{"formula": "gamma-O7Si2Y2", "sg": "P21/c, No. 14", "case": "Si/Y site exchange, charge: 0", "xc": "r²SCAN", "E_f (close antisite pair) [eV]": 4.87}
{"formula": "Ni7Sn2SiP2", "sg": "I4/mmm", "xc": "r²SCAN", "DOS at the Fermi level [per eV per atom]": 0.30}
{"formula": "rocksaline MgN2W", "xc": "r2SCAN+rVV10, harmonic", "lowest optical phonon frequency ω_opt(Γ) in r2SCAN (< 0 if imaginary) [1/cm]": 94, "largest vibrational wavenumber at the Brillouin-zone centre (r2SCAN, LO shift omitted) [1/cm]": 812, "lowest cell-doubling phonon frequency (r2SCAN, negative if imaginary) [1/cm]": 64, "r2SCAN most negative phonon frequency (0 if no imaginary modes) [1/cm]": 0, "highest frequency in the r²SCAN phonon dispersion [1/cm]": 812, "average phonon frequency ⟨ω⟩ calculated with r2SCAN [1/cm]": 450}
{"formula": "ScF3", "sg": "P6/mmm", "case": "(21-30) surface, ending in half a plane of ScF over F, from the bulk band edges", "xc": "r²SCAN", "surface ionization potential (IP) [eV]": 10.58}
{"formula": "Mg4B6O13", "sg": "I-43m", "xc": "r²SCAN", "remark": "signs depend on the cell's orientation", "piezoelectric coefficient d14 [pC/N]": 1.3}
{"formula": "C12H7FO3", "sg": "P-1, No. 2", "xc": "r2SCAN+rVV10", "me* (DOS) [m0]": 3.2, "effective density of states at the conduction band edge at 300 K [cm⁻³]": 1.5e+20, "energy difference between the first and second conduction bands [eV]": 0.09, "hole eff. mass [m0]": 5.1, "DOS effective mass m*_DOS (holes) [m0]": 4.9, "effective valence band density of states (300 K) [cm⁻³]": 2.7e+20}
{"formula": "NRh2Zr4", "sg": "Fd-3m, No. 227", "xc": "r²SCAN", "bulk elastic modulus [GPa]": 176}
{"formula": "C11H17ClO3Pd", "sg": "P-1, No. 2", "xc": "r2SCAN+rVV10", "Cl-site Vzz [×10²¹ V/m²]": -12.1, "electric field gradient asymmetry η at the chlorine nucleus": 0.23, "absolute value of the nuclear quadrupole coupling constant of chlorine [MHz]": 23.9, "highest ν_NQR(Cl) [MHz]": 12.1}
{"formula": "Mo4Au3O12", "sg": "Im-3", "case": "+1% biaxial strain in the (001) plane", "xc": "GGA-PBEsol", "calculated E_gap [eV]": 0.00}
{"formula": "cubic perovskite Cl3MnTl", "sg": "Pm-3m, No. 221", "xc": "r2SCAN+rVV10, corrected for spin-orbit coupling", "ΔEf [eV/atom]": -1.48}
{"formula": "AgAl2CuTe4", "sg": "I-42m, No. 121", "case": "aluminum antisite on the copper site, optimal growth conditions for forming the defect", "xc": "r2SCAN+rVV10 with HSE06 band edges", "formation energy for EF in the middle of the band gap [eV]": 1.44}
{"formula": "a-Hf0.7Zr0.3O1.45N0.36/gallium nitride", "xc": "r²SCAN", "remark": "a learned potential made the glass", "insulator density [g/cm³]": 8.252, "electronic dielectric constant of the gate insulator": 5.001}
{"formula": "Mo2S3Se", "sg": "P3m1, No. 156", "case": "300 K", "xc": "r2SCAN+rVV10", "cubic-to-harmonic force ratio in percent at classical thermal displacements": 12, "four-phonon scattering as a percentage of all scattering of heat-carrying phonons": 2, "tunnelling contribution as a percentage of thermal conductivity": 0.00}
{"formula": "NbTe2Zr2", "sg": "I4/mmm, No. 139", "xc": "r2SCAN+rVV10", "shear elastic modulus [GPa]": 36, "tensile modulus [GPa]": 90}
{"formula": "BiCa2", "sg": "I4/mmm, No. 139", "xc": "r2SCAN + spin-orbit coupling", "remark": "The undoped crystal's own electrons and holes change the coefficient by 10 μV/K or more up to 10¹⁹ per cm³ at 300 K, up to 10²⁰ at 600 K and up to 10²¹ at 900 K, and the second set's often at heavier doping and lower temperature too. Those values, of which some even have their sign reversed, hang on the gap, and on giving electrons and holes the same relaxation time. r2SCAN usually makes a gap too narrow. HSE06 gives these bands a gap of 0.44 eV", "undoped electrical conductivity over relaxation time at 300 K [×10¹⁸ per Ω m s]": 0.32, "undoped electrical conductivity over relaxation time at 600 K [×10¹⁸ per Ω m s]": 2.6, "undoped electrical conductivity over relaxation time at 900 K [×10¹⁸ per Ω m s]": 6.1}
{"formula": "C8H6Cl2O2", "sg": "P-1, No. 2", "xc": "r2SCAN+rVV10 shifted to the HSE06 gap", "n (λ = 589 nm, E at 24° to a)": 1.56, "n(589 nm) at 45° from the b axis": 1.88, "n (λ = 589 nm, E at 40° to c)": 2.02}